Computed values

MgNiFe4O8 [C2/m] | r²SCAN+U | C<sub>46</sub>: 17.2 GPa
natalyite (NaVSi<sub>2</sub>O<sub>6</sub>) | r²SCAN+U and HSE06 | ε(0): 7.8
MoP<sub>2</sub>(111)/CaB<sub>2</sub>O<sub>4</sub>(001) | r²SCAN+rVV10 (remark: this method failed a lab check: work of separation) | work of separation W<sub>sep</sub>: 0.549 J/m²
TiSSe [I2<sub>1</sub>2<sub>1</sub>2<sub>1</sub>], +2% uniaxial strain along [010], other dimensions held | GFN1-xTB (tight binding) (remark: doubtful: it relaxed to a cell whose proportions differ from the given one's by over 8%) | electron band mass: 2.96 mₑ
Mg<sub>2</sub>Pt<sub>3</sub>As [R-3m], on the lattice of Mg2Ni3As | hybrid DFT (HSE06) | density of electronic states g(E) within roughly 0.2 eV on either side of the Fermi level: 0.268 states/eV per atom
SrBiF6 [R-3m] | hybrid DFT (HSE06) | largest magnitude of the magnetisation integrated over one Bi-centred atomic sphere: 0.15 Bohr magnetons | largest magnitude of the magnetisation integrated over one F-centred atomic sphere: 0.12 Bohr magnetons
dibismuth trimolybdenum dodecaoxide (Bi<sub>2</sub>Mo<sub>3</sub>O<sub>12</sub>) [P2<sub>1</sub>/c], Va<sub>Mo</sub> center, site 4e at 0.26 0.13 0.8, in the growth that favours it most | r²SCAN with HSE06 band edges | ΔE<sub>f</sub>(q = -4) with the Fermi energy at the VBM: 13.85 eV | ΔE<sub>f</sub>(q = -6) with the Fermi energy at the VBM: 18.93 eV
La<sub>4</sub>RuIn [F-43m] | DFT (r2SCAN) | σ<sub>abs</sub>/V for a small spherical nanoparticle in water at λ = 400–700 nm: 14 μm²/μm³ | σ<sub>abs</sub>/V for a small spherical nanoparticle in water at λ = 700–1350 nm: 4.4 μm²/μm³
BaBiS<sub>2</sub>F [P4/nmm] | r²SCAN+rVV10 | occupation n_3p per S atom: 4.9 | centre of gravity of the occupied S 3p states with respect to the top of the valence band: -1.56 eV | occupation n_2p per F atom: 5.8 | centre of gravity of the occupied F 2p states with respect to the top of the valence band: -3.67 eV
NaLi<sub>2</sub>AcP<sub>2</sub> [P-3m1], +1.6% uniaxial strain along [0001] | hybrid DFT (HSE06) | computed bandgap: 1.47 eV
ThOsH<sub>6</sub> [R-3m], +2% biaxial strain in the (10-10) plane | r²SCAN+rVV10 | strain energy per atom: 4.509 meV per atom | average of the two in-plane principal stresses (tension taken as positive): 4.078 GPa
Pt<sub>4</sub>Cu<sub>3</sub> [C2/m] | DFT (r2SCAN) | color coordinate L*: 86 | redness (a*): 1 | b*: 4 | CIE 1976 a,b chroma: 4